When fcc Al(111) on trigonal MgAl₂C₂(0001) is calculated with r²SCAN+rVV10 (remark: this method failed a lab check: work of separation), the work of separation W_sep is 1.16 J/m².
We ran HSE06 on CoC₄O₄·4H₂O in C2/c and found that its calculated bandgap is 3.41 eV.
When trirutile MgSb₂O₆(001) on tetragonal CsAuCl₃(001) is calculated with r²SCAN+rVV10, the work of separation W_sep is 0.247 J/m², the minimum interfacial distance is 2.70 Å and the interface dipole is 0.669 eV.
We ran r2SCAN on TiNbIrPt in Pmmm and found that its density of states at the Fermi level with spin-orbit coupling is 0.92 per eV per atom and its cohesive energy including spin-orbit coupling is 6.39 eV/atom.
We ran r2SCAN on Rb₃K₄AgF₈ in C2/m and found that its r2SCAN band gap without spin-orbit coupling is 3.78 eV.
When CaLa₅Ga₃ in P6₃/mcm is calculated with r2SCAN, the ρλ figure of merit along the worst transport axis is 39.7 ×10⁻¹⁶ Ω m².
We ran r²SCAN + SOC on KNa₂Sn₂Br₇ in Imm2 and found that its hole-band spin splitting is 2 meV, its valence-band spin-splitting coefficient α is 0.25 eV Å, its SOC-induced conduction-band spin splitting is 10 meV and its spin-splitting coefficient α for conduction electrons is 0.27 eV Å.
We ran PBEsol on PdGe in P213 (at 5 GPa) and found that its softest optical mode frequency at q = 0 (negative if unstable) is 67.55 cm⁻¹.
When C₅H₁₅NO₆P₂ in P-1 is calculated with r²SCAN+rVV10, the electron effective mass at 9° from the normal to the ab plane is 0.64 m_e, the conduction-band effective mass 11° off the ac-plane normal is 0.84 m_e and the electron mass 6° off the a-axis is 1.0 m_e.
When Ni substituting for Te in β-tellurium trioxide is calculated with r²SCAN with HSE06 band edges, the unpaired-electron count n_unp at a net charge of +3 is 3, the unpaired-electron count n_unp at a net charge of +1 is 3, the unpaired-electron count n_unp at a net charge of 0 is 2, the unpaired-electron count n_unp at a net charge of -1 is 1 and the unpaired-electron count n_unp at a net charge of -2 is 0.00.
We ran PET-OMat-S (machine-learned potential) on Hf2MoIn in P4/mmm (at 6 GPa) and found that its softest optical mode frequency at q = 0 (negative if unstable) is 91.68 cm⁻¹.
We ran HSE06 on Ga₂AlAs₂Sb in P3m1 and found that its average volume per atom is 24.9 Å³ per atom.
We ran r²SCAN+U on manganese sulfate (MnSO₄) in Pnma and found that its electric field gradient V_zz at Mn is 5.50 ×10²¹ V/m², its η of the EFG at Mn is 0.87, its Mn quadrupolar coupling constant C_Q (absolute value) is 43.9 MHz, its Mn NQR frequency ν_NQR (highest line) is 11.9 MHz, its electric field gradient V_zz at S is 0.92 ×10²¹ V/m² and its η of the EFG at S is 0.29.
When NaGaW₂O₈ in P-3m1 is calculated with LDA, the formation energy is -2.28 eV/atom.
When TlTa(PO₄)₂ in C2/m is calculated with r2SCAN, the electron effective mass along b is 0.69 m_e, the electron mass 7° off the a-axis is 3.3 m_e and the electron effective mass at 7° from the normal to the ab plane is 8.1 m_e.
When La₂Co₂O₅ in Pnma is calculated with r²SCAN+U shifted to the HSE06 gap, the refractive index n along [100] at λ = 589 nm is 2.14, the real part of the refractive index for E ∥ b at 589 nm is 2.16 and the refractive index n_c at 589 nm is 2.17.